DFT results

According to DFT (r2SCAN), Ca3AgAu3 (Imm2, orthorhombic) has a width of the hyperbolic frequency range of 0.00 eV and an average interband ε₂ between 800 and 2500 nm of 24.

At the DFT (r2SCAN) level, Au8Ga2Sn (C2/m, monoclinic) shows a width of the hyperbolic frequency range of 0.00 eV and an average interband ε₂ between 800 and 2500 nm of 53.

At the DFT (r2SCAN) level, Mg5InSn2 (Immm) shows a width of the hyperbolic frequency range of 0.00 eV and an average interband ε₂ between 800 and 2500 nm of 54.

According to DFT (r2SCAN), Sc3PdZn8 (R3m, rhombohedral) has a width of the hyperbolic frequency range of 0.00 eV and an average interband ε₂ between 800 and 2500 nm of 45.

According to DFT (r2SCAN), Sr2Pt5Ga4 (Fmmm, orthorhombic) has a width of the hyperbolic frequency range of 0.00 eV and an average interband ε₂ between 800 and 2500 nm of 43.

At the DFT (r2SCAN) level, Pt2Zn3Sn2 (P6_3/mmc, hexagonal) shows a width of the hyperbolic frequency range of 0.00 eV and an average interband ε₂ between 800 and 2500 nm of 28.

According to DFT (r2SCAN), SrRh2SnSb (P4/nmm, tetragonal) has a width of the hyperbolic frequency range of 0.00 eV and an average interband ε₂ between 800 and 2500 nm of 34.

At the DFT (r2SCAN) level, BaAg3Al2 (Cmcm, orthorhombic) shows a width of the hyperbolic frequency range of 0.00 eV and an average interband ε₂ between 800 and 2500 nm of 34.

At the DFT (r2SCAN) level, La2NiGa8 (P4/mmm) shows a width of the hyperbolic frequency range of 0.00 eV and an average interband ε₂ between 800 and 2500 nm of 50.

According to r2SCAN+rVV10, Y3InO (Ama2, orthorhombic) has a width of the hyperbolic frequency range of 0.00 eV and an average interband ε₂ between 800 and 2500 nm of 32.

At the DFT (r2SCAN) level, La2AgAu3In4 (P-4m2, tetragonal) shows a width of the hyperbolic frequency range of 0.00 eV and an average interband ε₂ between 800 and 2500 nm of 27.

According to DFT (r2SCAN), Ta8N (P4_2/mnm, tetragonal) has a width of the hyperbolic frequency range of 0.00 eV and an average interband ε₂ between 800 and 2500 nm of 34.